Calculated properties

We ran r2SCAN on CoPb₂ in No. 140 and found that its unit cell volume (12 atoms) is 247.8 Å³ and its volume per atom is 20.65 Å³.

We ran HSE06 on Ti₆HfTa₂In₃ in No. 65 and found that its unit cell volume (24 atoms) is 446.7 Å³.